Simulation summary

VTi₂B₄ (No. 71) / r²SCAN / energy above the ground-state hull 101 meV atom⁻¹ / E_coh 6.44 eV per atom / electronic DOS g(EF) 0.35 per eV per atom / Sommerfeld parameter γ from the bare DOS at EF 5.88 mJ/(mol K²) / ρ_calc 4.85 g cm⁻³